First-principles data

PBE0 gives the (Si_Zr–Y_Zr) defect complex in monoclinic zirconia a binding energy (> 0 is attractive) for Si_Zr⁺¹ + Y_Zr⁻¹ → (Si_Zr–Y_Zr)⁰ of 0.51 eV and a binding energy (> 0 is attractive) for Si_Zr⁰ + Y_Zr⁻¹ → (Si_Zr–Y_Zr)⁻¹ of 0.45 eV.

HSEsol predicts that the (010) facet of Ga3NPAs (Imm2, orthorhombic) (3.7-Å-thick slab) has a theoretical Eg (direct) of 1.350 eV.